{"formula": "Al2Cu5Zn2", "sg": "C2/m", "xc": "r²SCAN", "energy above the ground-state hull [meV/atom]": 32, "cohesive energy per atom [eV per atom]": 3.45, "D(E_F) [per eV per atom]": 0.20, "unenhanced Sommerfeld coefficient γ [mJ/(mol K²)]": 4.32, "calculated density [g/cm3]": 7.42}